Formula, Space group, Case, Method, Remark, Result
MnFe2Co, "I4/mmm, no. 139", -, GGA-PBEsol, doubtful, elastic constant C12 141.8 GPa; elastic constant C13 123.5 GPa; elastic constant C33 303.9 GPa; elastic constant C44 180.8 GPa; largest spin moment on one atom 2.257 μB; Poisson's ratio (Hill average) 0.202
Ni7Ge, P-6m2, -, GGA-PBEsol, -, elastic constant C12 174.4 GPa; elastic constant C13 144.2 GPa; elastic constant C33 378.4 GPa; elastic constant C44 62.30 GPa; Poisson's ratio (Hill average) 0.339; longitudinal speed of sound in a polycrystal 5.899 km/s
FeNbF6, "Fm-3m, no. 225", spins ferromagnetic, GGA-PBEsol, -, elastic constant C12 37.20 GPa; elastic constant C44 13.35 GPa; Poisson's ratio (Hill average) 0.350; longitudinal speed of sound in a polycrystal 5.945 km/s; transverse speed of sound in a polycrystal 2.853 km/s; elastic Debye temperature 379.5 K